Formula & Symmetry & Case & Functional & Result & experiment \\
\hline
MgLaCuP$_2$ & P3m1 & - & LDA & Debye temperature from elastic constants 379.9 K & - \\
Sr3RhTi2O9 & P4/mmm & - & r2SCAN & lightness (L*) 49; CIELAB a* (+ red, − green) 4; b* (CIELAB color) -9; chroma C* 10 & - \\
YSc$_3$Fe$_8$ & R3m & - & r2SCAN & maximum ρλ over the transport axes 16.0 ×10⁻¹⁶ Ω m²; charge-current spin polarization P$_j$ 51 % & - \\
BaCuBS$_3$ & C2/m & - & r2SCAN & elastic stiffness constant C$_{44}$ 2.6 GPa; elastic stiffness constant C$_{55}$ 7.0 GPa; elastic stiffness constant C$_{66}$ 18.6 GPa; elastic stiffness constant C$_{15}$ -3.3 GPa; elastic stiffness constant C$_{25}$ 0.0 GPa; elastic stiffness constant C$_{35}$ -8.1 GPa & - \\
rock-salt InP & Fm-3m & -1.5% biaxial strain in the (001) plane & r2SCAN & density 5.959 g cm⁻³; average nearest-neighbor distance ⟨d$_{NN}$⟩ 2.707 Å; minimum distance from P to its nearest neighbors 2.707 Å; d$_{max}$ from P to its first coordination shell 2.772 Å; relative change in the (001) interplanar spacing 0.872 % & unstrained InP (cubic, F-43m): density = 4.81 g/cm³ (300 K) \\
MgHfZnGa & Pmmm & +2.25% (010) biaxial strain, out-of-plane dimension fixed & MACE-MPA-0 (machine-learned potential) & frequency of the lowest Γ-point optical mode (negative values denote imaginary frequencies) 96.39 cm^-1 & - \\
C8H8I2 & P21/c & - & HSE06 & computed smallest direct band-gap energy E$_g$,dir 3.46 eV; computed band gap with SOC 3.23 eV; computed direct band gap with SOC 3.39 eV & - \\
SbSe2 & C2/m & - & DD-r2SCANH with spin-orbit coupling & computed bandgap energy 1.17 eV & - \\